Crystal	Space group	Functional	Result
In2HfGeTe6	P-3m1	r2SCAN+rVV10	conventional cell volume (Z = 1) 331.7 Å³
Ti5NbN6	P-3m1, no. 164	r2SCAN+SOC	unit cell volume 116.2 Å³; number of atoms in the cell 12
Fe3Zn3B	Pm, no. 6	DFT-r2SCAN	unit cell volume 90.44 Å³; number of atoms in the cell 7; volume per atom 12.92 Å³
Sr2SiGeN4	I-4, no. 82	SevenNet-l3i5 (machine-learned potential)	conventional cell volume 225.6 Å³; number of formula units Z 2; volume per atom 14.10 Å³
CoRh2Zn	P4/mmm, no. 123	DFT-r2SCAN	unit cell volume (Z = 1) 52.80 Å³; volume per atom 13.20 Å³
CuZrSe2	P-3m1, no. 164	PET-MAD-S 1.6 (machine-learned potential)	unit cell volume 76.69 Å³; number of atoms in the cell 4
MoSeTe	C2/m, no. 12	rev-vdW-DF2	volume of the conventional unit cell 557.4 Å³; number of atoms in the cell 24; volume per atom 23.22 Å³
Cs2CrTiCl6	C2/m, no. 12	r2SCAN+U+rVV10	conventional cell volume 550.0 Å³; number of formula units Z 2; volume per atom 27.50 Å³
Zr4HfVN6	C2/m, no. 12	DFT-PBEsol	unit cell volume 302.2 Å³; number of atoms in the cell 24
CuRu4Ni3	P2/m, no. 10	vdW-DF3-opt2	unit cell volume 99.02 Å³; number of formula units Z 1
Na2ZnSnS4	I-42m	B3LYP	unit-cell volume 413.8 Å³; number of formula units Z 2
SnSiGe2	P-4m2, no. 115	PET-OMat-S (machine-learned potential)	conventional cell volume 102.7 Å³; number of formula units Z 1; volume per atom 25.69 Å³
Na3LiTa2Nb2O12	Cm, no. 8	SevenNet-0+D3(BJ) (machine-learned potential)	unit-cell volume 642.1 Å³; number of formula units Z 2; volume per atom 16.05 Å³
Sc2Mn3Ir	C2/m, no. 12	DFT-r2SCAN	unit cell volume 195.5 Å³; number of formula units Z 2; volume per atom 16.29 Å³
HfSiC2	P3m1	PET-MAD-S 1.6+D3(BJ) (machine-learned potential)	cell volume V (Z = 2) 103.7 Å³
Ag5Cu	Pmmm, no. 47	DFT-PBEsol	unit cell volume 94.97 Å³; number of atoms in the cell 6